- Y2Cu2Ga (Immm): r2SCAN unscreened free-carrier plasma energy ħω_p 4.02 eV, lowest of the three principal unscreened plasma energies 3.30 eV, lowest volume plasmon energy E$_{p}$ 13.50 eV, Q$_{LSP}$ (−ε′/ε″) at 633 nm 0.63, solar absorptance α$_{s}$ (opaque) 38 %, luminous transmittance T$_{lum}$ for a 10 nm thin film 34 %
- Sr$_{2}$Ag$_{4}$Sn$_{3}$Bi (P$\bar{4}$m2): r2SCAN unscreened free-carrier plasma energy ħω_p 4.17 eV, lowest of the three principal unscreened plasma energies 3.72 eV, lowest volume plasmon energy E$_{p}$ 11.28 eV, Q$_{LSP}$ (−ε′/ε″) at 633 nm 0.56, solar absorptance α$_{s}$ (opaque) 37 %, luminous transmittance T$_{lum}$ for a 10 nm thin film 49 %